First-principles data

crystal; symmetry; case; method; surface ionization energy [eV]
Cs4Hg3ZnIn2Al2Te12; C2/c; (001) surface; r2SCAN meta-GGA; 4.58